Computed values

[DFT (r2SCAN)] FeCoB (space group Fmmm, orthorhombic): formation enthalpy = -0.2 eV per atom
[DFT-LDA] PtAu2In (space group P4/mmm) (remark: doubtful: it includes the strain energy of another functional's geometry): formation enthalpy = -0.2 eV per atom
[DFT (r2SCAN)] AgGaSn₂ (space group P4/mmm, tetragonal): formation enthalpy = 0.2 eV per atom
[hybrid DFT (HSE06)] YLuAl₂O₆ (space group P3̄m1, trigonal): formation enthalpy = -3.4 eV per atom
[MS0] YRhH₆ (space group R3̄m, rhombohedral): formation enthalpy = -0.5 eV per atom
[r2SCAN+rVV10] Na₃Tl₂InI₆ (space group C2/m, monoclinic): formation enthalpy = -1.0 eV per atom
[r2SCAN+rVV10] Ag₂CuAsS₄ (space group I4̄, tetragonal): formation enthalpy = -0.2 eV per atom
[DFT (PBEsol)] Na2HPS4 (space group P1): formation enthalpy = -0.7 eV per atom